Q: What does r2SCAN+rVV10 give for monoclinic NaSr₂AcS₄ [P2/m]?
A: The formation energy from the elements is -2.28 eV atom⁻¹.

Q: What does r2SCAN give for monoclinic Mg₈NiGa₂ [C2/m]?
A: The Re εr at 633 nm wavelength is -18 and the ε2 at 633 nm is 34.

Q: What does r2SCAN with HSE06 band edges give for a Mn atom occupying an Al lattice site (Mn_Al) in orthorhombic SrAl₂S₄ [Fddd] (32h position, fractional coordinates 0.08, 0.3, 0.25) (remark: further charges may be stable)?
A: The zero-phonon transition energy for electron capture by the q = 0 defect is 3.01 eV, the Franck-Condon shift dFC for capture of an electron by a center of charge 0 is 0.66 eV, the mean phonon energy of the q → q − 1 electron-capture transition with q = 0 is 36 meV, the lower bound on the Huang–Rhys factor S for electron capture in charge state 0 is 18.2 and the peak emission energy Eem for electron capture at charge 0 (if radiative) is 2.35 eV.

Q: What does r2SCAN with HSE06 band edges give for Al on Be's site in ZnBe3Te4 [P-43m] (in the growth that favours it most)?
A: The formation energy ΔEf with the Fermi level at the center of the bandgap is 0.61 eV.

Task: estimate the r2SCAN+rVV10 result for InSb2Se3 [P-3m1].
Answer: average QTAIM charge of In 1.18 e, average QTAIM charge of Sb 0.52 e and average QTAIM charge of Se -0.74 e

Q: What does r2SCAN+rVV10 give for Pnma Ru2Si(001) on R-3 CaSnO3(10-14)?
A: The shortest film–substrate distance is 1.68 Å and the interface dipole Δ is 0.81 eV.

Q: What does PET-MAD-S 1.6+D3(BJ) (machine-learned potential) give for tetragonal InBN₂ [P4̄m2]?
A: The lowest zone-center optical phonon frequency (negative if imaginary) is 244.0 cm-1.

Task: estimate the r2SCAN+SOC result for tetragonal Rh₂VAl [P4/mmm].
Answer: V orbital moment for magnetization along [1 1̄ 0] -0.004 μ_B and V orbital moment for magnetization along [110] -0.007 μ_B

Task: estimate the r2SCAN+U result for rhombohedral NiBO₃ [R3̄c].
Answer: electric field gradient Vzz at Ni -0.51 ×10²¹ V/m², nickel electric field gradient (EFG) asymmetry parameter 0.00, absolute value of the nuclear quadrupole coupling constant of nickel 1.99 MHz, highest NQR transition frequency for Ni 0.995 MHz, electric field gradient Vzz at B 2.76 ×10²¹ V/m² and boron electric field gradient (EFG) asymmetry parameter 0.00

Q: What does r2SCAN+rVV10 give for monoclinic CaAuBr₄ [P2₁/c]?
A: The nearest-neighbour Au–Br distance is 2.55 Å and the nearest-neighbour Ca–Br distance is 2.88 Å.

Q: What does LAK give for rhombohedral Fe₃NiSi₄ [R3] (pressurized to 7.5 GPa)?
A: The net magnetization is 0.27 μB/atom.

Q: What does r2SCAN give for rhombohedral Fe₆Co [R3̄]?
A: The d(log moment)/d(log volume) is 0.55 and the bulk modulus is 180 GPa.

Q: What does r2SCAN give for rhombohedral Y₃PdO₆ [R3̄]?
A: The bulk modulus is 148 GPa.

Task: estimate the r2SCAN result for trigonal Pd₂₅Ge₉ [P3̄].
Answer: per-axis rms displacement of Pd atoms from equilibrium at 0 K 0.040 Å and per-axis rms displacement of Ge atoms from equilibrium at 0 K 0.042 Å

Q: What does PBEsol give for a (010)-cut slab of Al₂BAs₃ (~11 Å thick, indexed on the ordered crystal's axes, outermost As replaced by Sb)?
A: The work function is 3.89 eV.

Q: What does r2SCAN+rVV10 give for Ga2AlN2Sb [P63mc] (remark: doubtful)?
A: The near-Fermi-level density of states (DOS, window half-width ≈ 0.4 eV) is 0.180 states/eV per atom.